DFT results

We ran PET-OMat-S (machine-learned potential) on MnZnSe2 in P3m1 and found that its conventional cell volume (4 atoms) is 99.10 Å³.